{"formula": "(510)-oriented orthorhombic ordered In0.2Al0.8N surface", "sg": "Cmc21, no. 36", "xc": "r2SCAN+rVV10", "surface energy [J/m²]": 2.4}